Compound	Symmetry	System	Method	Remark	Result	experiment
Ca4FeN4	Ibca, orthorhombic	(0 0 1) slab, N-terminated, with 2 Ca beneath, from the bulk band edges	DFT-HSE06	-	surface ionization potential (IP) 4.28 eV	-
Na2PdIn2O6	C2/m, monoclinic	-	r2SCAN shifted to the HSE06 gap	-	refractive index at 589 nm nearly normal to the ab plane 1.98; 589 nm refractive index along an indicatrix axis inclined at 3° to a 2.21; b-axis refractive index at 589 nm 2.26	-
Tl2Sr(TeO3)2	C2/m, monoclinic	-	r2SCAN+rVV10 shifted to the HSE06 gap	-	theoretical excess of the optical onset over the energy gap 0.54 eV; direct optical absorption onset E_onset at 10 μm⁻¹ 4.01 eV; direct absorption coefficient at 589 nm 0.00 per μm; theoretical maximum power conversion efficiency of a 0.5 μm thick solar cell from direct absorption 4.0 %	-
NaYbGeO4	Pnma	-	DFT-r2SCAN	-	density 5.89 g/cc	-
Ca5Au4Ge	P4/mmm, tetragonal	-	DFT-r2SCAN	-	main component V_zz of the EFG tensor at Ge -7.82 ×10²¹ V/m²; η_Q(Ge) 0.00; abs(C_Q) for Ge 37.0 MHz; Ge NQR frequency ν_NQR (highest line) 6.17 MHz	-
wurtzite GaN	P63mc	As on N's site next to Sc on Ga's site	DFT-HSE06	-	pair binding energy (energy released on pairing) for Fermi level at the valence band maximum -0.01 eV; pair binding energy (energy released on pairing) for Fermi level in the middle of the gap -0.15 eV; pair binding energy (energy released on pairing) for Fermi level at the conduction band minimum -0.15 eV; pair binding energy (energy released on pairing) for neutral defects -0.15 eV	-
BaPd2In5	Immm, orthorhombic	-	WC	-	DOS near E_F (about ±0.2 eV) 0.351 states/eV per atom	-
BaCd2SbAs	P3m1, trigonal	-	r2SCAN+rVV10	-	reflectance dip wavelength 490 nm; reflectance at the dip 40 %	-
Pu2TcPt3Si4	P-4m2, tetragonal	-	DFT-r2SCAN	-	DOS at E_F 0.51 per eV per atom	-
TiSi(210)/LiOH(001) stack	-	-	r2SCAN+rVV10	-	minimum interfacial distance 2.05 Å; interface dipole (ID) 3.02 eV	-
Cs3TeO4F	P-43m, cubic	-	r2SCAN+rVV10	-	B/G ratio 2.69; longitudinal wave velocity 3.02 km/s; transverse sound velocity 1.51 km/s; average sound speed v_avg 1.69 km/s; θ_D 171 K; minimum lattice thermal conductivity 0.39 W/mK	-
stannite Cu2ZnGeSe4	I-42m, tetragonal	-1% biaxial strain in the (001) plane	DFT-HSE06	-	theoretical band-gap energy 0.91 eV	unstrained Cu2ZnGeSe4 (phase not stated): band gap = 1.6 eV (direct)
cubic LaCuO3	-	-	DFT-HSE06	-	theoretical band-gap energy 1.56 eV	-
Sr5Sn2P6	Pbam	-	HSE06 with spin–orbit coupling	-	intrinsic Seebeck coefficient at 600 K with DOS scattering -808 μV/K; intrinsic Seebeck coefficient at 900 K with DOS scattering -539 μV/K	-
Bi2Te3	Fmm2	-	HSE06 with spin–orbit coupling	-	undoped electrical conductivity over relaxation time along the a axis at 300 K 0.16 ×10¹⁸ per Ω m s; undoped electrical conductivity over relaxation time along the a axis at 600 K 2.1 ×10¹⁸ per Ω m s; undoped electrical conductivity over relaxation time along the a axis at 900 K 5.7 ×10¹⁸ per Ω m s; conductivity-to-relaxation-time ratio (undoped, b direction, 300 K) 0.019 ×10¹⁸ per Ω m s; conductivity-to-relaxation-time ratio (undoped, b direction, 600 K) 0.30 ×10¹⁸ per Ω m s; conductivity-to-relaxation-time ratio (undoped, b direction, 900 K) 0.98 ×10¹⁸ per Ω m s	-
Sr2InPbP	P21/m, monoclinic	-	r2SCAN+rVV10	-	ΔE_f -0.83 eV per atom	-
La4SiAs2Se	P2/m, monoclinic	-	r2SCAN+rVV10	-	average interband ε₂ between 800 and 2500 nm 14	-
Er5Sc2Pd2Te2	Imm2, orthorhombic	-	DFT-r2SCAN	-	density 8.40 g/cc; E_hull (compound itself excluded from the hull) 18 meV per atom; electronic density of states at the Fermi level N(E_F) 0.77 per eV per atom	-
Ba3Bi2MgO9	P-3m1, trigonal	conduction electrons	r2SCAN with spin–orbit coupling	The undoped crystal's own electrons and holes change the coefficient by 10 μV/K or more up to 10¹⁹ per cm³ at 300 K, up to 10¹⁹ at 600 K and up to 10²⁰ at 900 K, and the second set's often at heavier doping and lower temperature too. Those values hang on the overlap, and on giving electrons and holes the same relaxation time. r2SCAN can close a real gap. HSE06 gives these bands a gap of 0.74 eV	Seebeck coefficient (1e+18 cm⁻³ doping, 600 K) -41 μV/K; Seebeck coefficient (1e+19 cm⁻³ doping, 600 K) -45 μV/K; Seebeck coefficient (1e+20 cm⁻³ doping, 600 K) -53 μV/K	-
Ca2BiO2(AsO4)	Cmc21, orthorhombic	-	DFT-r2SCAN	-	density 5.20 g/cc; E_hull (compound itself excluded from the hull) -28 meV per atom; cohesive energy (E_coh) 4.94 eV per atom	-
La5Sb2AsN	P4/mmm, tetragonal	-	r2SCAN+rVV10	-	theoretical band-gap energy (incl. SOC) 0.00 eV	-
AgInSnS4	Imma, orthorhombic	-	DFT-r2SCAN	-	CBM shift per unit temperature at 300 K excluding lattice expansion -0.14 meV/K; CBM ZPR (fixed lattice) -38 meV; fixed-lattice ΔE_CBM(300 K) -66 meV	-
chalcopyrite-type CuPN2	-	native N interstitial (N_i)	r2SCAN with HSE06 band edges	-	unpaired-electron count n_unp at a net charge of +1 0.00; unpaired-electron count n_unp at a net charge of -1 0.00; unpaired-electron count n_unp at a net charge of -2 1; unpaired-electron count n_unp at a net charge of -3 0.00	-
KCu2MnCl6	C2/c, monoclinic	-	r2SCAN+U+rVV10	-	DOS at E_F 0.68 per eV per atom	-
RbLiFe2I8	P-3, trigonal	-	r2SCAN+U+rVV10	-	density-of-states mass of conduction electrons 11 mₑ; electron effective density of states (Nc) at 300 K 8.7e+20 per cm³; CB1–CB2 separation within the CBM spin channel 0.00 eV; hole effective mass m_h* 3.1 mₑ; valence band DOS mass 4.3 mₑ; VB effective density of states at 300 K 2.2e+20 per cm³	-
CaScIrO6	P-31c, trigonal	-	DFT-r2SCAN	-	DOS-weighted average phonon frequency ω_av 353 cm^-1; Debye characteristic temperature from the first moment of the phonon spectrum 676 K; width of the widest forbidden frequency range between phonon bands 74 cm^-1; ZPVE 65.6 meV per atom; specific heat c_v at 298 K 0.462 J g⁻¹ K⁻¹	-
Fe7Sn	Im-3m	-	DFT-r2SCAN	-	shear elastic modulus 68 GPa; tensile modulus 178 GPa	-
Be4Ge5As6Po	F-43m, cubic	-	DFT-r2SCAN	-	theoretical band-gap energy 0.34 eV	-
SrAuIn6	P4/mmm	-	DFT-r2SCAN	-	shear elastic modulus 15.0 GPa; tensile modulus 40.8 GPa; Poisson's ratio (μ) 0.36; density 7.50 g/cc; bulk modulus B 48.8 GPa; A_U 0.36	-
SrLa2Te4	I-42d	-	r2SCAN+rVV10	-	square root of the per-axis mean-square displacement (MSD) of Sr at 298 K 0.109 Å; square root of the per-axis mean-square displacement (MSD) of La at 298 K 0.099 Å; square root of the per-axis mean-square displacement (MSD) of Te at 298 K 0.099 Å	-
RbFeTe2	C2/c, monoclinic	-	r2SCAN+rVV10	-	E(VB) − E(VB−1) in the spin channel of the valence-band maximum 0.29 eV	-
C6H7ClINO4	P-1	-	r2SCAN+rVV10	-	H–N nearest-neighbor distance 1.03 Å; C–H nearest-neighbor distance 1.08 Å; smallest carbon–carbon separation d_min 1.38 Å; O–Cl nearest-neighbor distance 1.44 Å; C–I nearest-neighbor distance 2.10 Å	-